DFT results

r²SCAN predicts that orthorhombic B4Fe2W (Immm) has a unit cell volume of 117.0 Å³, a number of formula units Z of 2 and a volume per atom of 8.360 Å³.
r²SCAN gives monoclinic Hf5N6V (C2/m) a unit cell volume (Z = 2) of 271.4 Å³.
GGA-PBE predicts that rhombohedral RbS2Y (R-3m) has a unit cell volume (hexagonal axes) of 331.2 Å³, a number of atoms in the cell of 12 and a volume per atom of 27.60 Å³.
HSE06+D3(BJ) gives trigonal S2Se2WZr (P3m1) a unit cell volume (Z = 1) of 119.7 Å³.
PET-OMat-S (machine-learned potential) predicts that Sr2Fe2BiSbN (Cm) has a unit cell volume (14 atoms) of 314.9 Å³ and a volume per atom of 22.49 Å³.
r²SCAN gives Fe6CoGe (Fm-3m) a unit cell volume of 383.4 Å³ and a number of formula units Z of 4.
r²SCAN gives tetragonal lanthanum mononitride (LaN) (I4mm) a unit cell volume (4 atoms) of 75.20 Å³.
r²SCAN gives tetragonal GeO4Tl4 (I-4) a unit cell volume of 403.7 Å³ and a number of atoms in the cell of 18.
r2SCAN+U predicts that tetragonal O3SrV (I4/mcm) has a unit cell volume (20 atoms) of 229.8 Å³.
HSE06+D3 gives trigonal thorium ditelluride (ThTe2) (P-3m1) a unit cell volume of 110.6 Å³ and a number of atoms in the cell of 3.
r²SCAN gives Ba2SnO3 (Pnma) a unit cell volume (24 atoms) of 507.4 Å³.
MACE-MPA-0 (machine-learned potential) gives Bi2O2Te (I4/mmm) a unit cell volume of 205.7 Å³ and a number of formula units Z of 2.
r2SCAN+SOC predicts that monoclinic HgI3PZn2 (Pm) has a unit cell volume of 233.2 Å³ and a number of atoms in the cell of 7.
GGA-PBEsol gives orthorhombic AgIrMoW (Pmm2) a unit cell volume of 60.37 Å³ and a number of formula units Z of 1.
vdW-DF-cx gives cubic Ni3Sb (Pm-3m) a unit cell volume (Z = 1) of 50.97 Å³.
MACE-MPA-0 (machine-learned potential) predicts that cubic MnRu2Sb (Fm-3m) has a unit cell volume of 241.2 Å³ and a number of atoms in the cell of 16.
GGA-PBEsol predicts that tetragonal Al2Co4NbTa (P4/mmm) has a unit cell volume of 102.1 Å³, a number of formula units Z of 1 and a volume per atom of 12.77 Å³.
MS-PBEl predicts that cubic RhRuZr2 (Fm-3m) has a unit cell volume of 279.3 Å³ and a number of formula units Z of 4.
r²SCAN gives monoclinic O3SbSr (P21/c) a unit cell volume (Z = 4) of 286.2 Å³.
r²SCAN gives monoclinic ordered LiAlSe1.5S0.5 (C2) a unit cell volume (16 atoms) of 356.8 Å³ and a volume per atom of 22.30 Å³.
RPBE gives tetragonal ordered Ga0.5Al0.5Sb (P-4m2) a unit cell volume of 123.6 Å³, a number of atoms in the cell of 4 and a volume per atom of 30.91 Å³.
r2SCAN+rVV10 gives realgar (As4S4) (P21/c) a unit cell volume of 799.7 Å³ and a number of atoms in the cell of 32.
r2SCAN+rVV10 gives rhombohedral C2Tb3Th (R-3m) a unit cell volume (hexagonal axes) of 846.7 Å³, a number of atoms in the cell of 36 and a volume per atom of 23.52 Å³.
PET-OMAD-S (machine-learned potential) gives tetragonal AsIn5Sb4 (I-4m2) a unit cell volume of 665.5 Å³, a number of formula units Z of 2 and a volume per atom of 33.28 Å³.
r²SCAN predicts that cubic Al3Co2Si (Fd-3m) has a unit cell volume (96 atoms) of 1197 Å³ and a volume per atom of 12.47 Å³.
r²SCAN gives triclinic In2O6Zn3 (P1) a unit cell volume (Z = 4) of 554.0 Å³.
GGA-PBE predicts that trigonal Ga2NP (P3m1) has a unit cell volume (4 atoms) of 64.55 Å³ and a volume per atom of 16.14 Å³.
r²SCAN predicts that hexagonal Ga3RuY2 (P63/mmc) has a unit cell volume (12 atoms) of 222.6 Å³ and a volume per atom of 18.55 Å³.
r²SCAN predicts that triclinic GeIn4S10Si (P1) has a unit cell volume of 448.3 Å³ and a number of formula units Z of 1.
GGA-PBEsol gives monoclinic AlCoNiSi2 (P2/c) a unit cell volume (20 atoms) of 245.4 Å³.
HSE06+D3 predicts that Cd5H2F12 (C2/m) has a unit cell volume of 482.2 Å³, a number of formula units Z of 2 and a volume per atom of 12.69 Å³.
LDA predicts that monoclinic NiV (P21/m) has a unit cell volume (Z = 2) of 44.60 Å³.